Computed values

Q: What does r2SCAN+rVV10 give for 2H-tungsten telluride (uniaxial strain ε = -1% along [0001])?
A: The lowest zone-center optical phonon frequency (negative if imaginary) is 22.91 1/cm, the mean phonon thermal conductivity κph at a temperature of 300 K is 17.59 W m⁻¹ K⁻¹, the κph(300 K) perpendicular to the c axis is 25.06 W m⁻¹ K⁻¹, the phonon thermal conductivity along the c-axis at 300 K is 2.662 W m⁻¹ K⁻¹ and the mean κ_lat of the monoisotopic crystal at T = 300 K is 18.15 W m⁻¹ K⁻¹.

Task: estimate the HSE06 result for BaPdMoO6 (P312).
Answer: calculated Eg 2.86 eV

Task: estimate the r2SCAN result for Sc4Ru2PdCu (R-3m).
Answer: plasma energy ħω_p 4.38 eV, vF,rms 5.18 ×10⁵ m/s, ρλ 13.9 ×10⁻¹⁶ Ω m², ħω_p,min 4.34 eV, max. plasma freq. 4.40 eV and ρλ product along the best axis 13.7 ×10⁻¹⁶ Ω m²

Task: estimate the r2SCAN result for Sc2Ti4Al3N3 (C2/c).
Answer: Sc 3d PDOS at EF (states/eV/Sc atom) 0.56, Ti 3d PDOS at EF (states/eV/Ti atom) 0.70, Al 3p PDOS at EF (states/eV/Al atom) 0.14 and N 2p PDOS at EF (states/eV/N atom) 0.046

Q: What does r2SCAN give for LaMg4Zn2 (P42/mnm)?
A: The intermediate-to-maximum principal plasma frequency ratio is 0.88, the flat-surface solar absorptance is 29 %, the visible light transmittance of a film 10 nm thick is 25 %, the Q_LSP (−ε′/ε″) at 633 nm is 0.97, the R(633 nm) is 75 % and the difference in %R between polarizations (λ = 633 nm) is 0 points.

Q: What does r2SCAN+rVV10 give for ferroelectric orthorhombic HfO2(110) on top of fcc Au(110) (remark: this method missed its lab check)?
A: The zero-frequency relative permittivity of the film in the normal direction is 20.9.

Q: What does PET-OMat-S (machine-learned potential) give for AlW7 (P4/mmm)?
A: The formation energy is 0.06 eV per atom.

Q: What does r2SCAN give for VIrGe (F-43m)?
A: The shear modulus G is 73.9 GPa, the Young's modulus E is 198 GPa, the Poisson's ratio σ is 0.34, the density is 10.8 g/cc, the bulk modulus is 205 GPa and the universal anisotropy factor AU is 0.34.